Calculated properties

Crystal, Space group, Method, Remark, Result
Al11As7Te6, No. 216, HSE, -, total magnetic moment 0.00 μB per formula unit
LaRhCd3, No. 11, r²SCAN, -, total spin moment 0.00 μB/formula unit
RhCoIr2, No. 12, r²SCAN, not the ground state, magnetic moment 2.37 μB per formula unit
Ce2Co12P7, No. 174, r²SCAN, -, net moment per formula unit 7.22 μB
GdAg2, No. 139, r2SCAN+rVV10, in its own antiferromagnetic order, net moment per formula unit 0.00 μB
Mn2Hf3Ta2O13, No. 12, GGA-PBE, -, total magnetic moment per formula unit 0.00 μ_B
Sm3Pd7Ga4, No. 12, r²SCAN, 4f moments left out, total spin moment 0.00 μB/formula unit
LiFe2Ni3O8, No. 160, PBE+U, another spin order may be lower, total magnetic moment per formula unit 3.00 μB
Li7MnTa8O24, No. 12, r²SCAN, -, total magnetic moment 0.00 μB per formula unit
ThPt2Ge2, P4/nmm, r²SCAN, -, total spin moment per formula unit 0.00 μB
Rb2Na3IO6, No. 12, r2SCAN+rVV10, -, total magnetic moment per formula unit 0.00 μ_B
CePdIn5, P4/mmm, r²SCAN, -, total magnetic moment 0.00 μB/formula unit
Na2Pd3Sn5, Cmc21, r²SCAN, -, magnetic moment 0.00 μB/formula unit
LiBe2H5, Pmc21, GGA-PBE, -, magnetic moment 0.00 μB per formula unit
CdNiC2O6, No. 148, vdW-DF-cx, another spin order may be lower, net magnetic moment 2.0 μB/formula unit
NaHoTi2O6, No. 57, r²SCAN, 4f moments left out, magnetic moment per formula unit 0.00 μB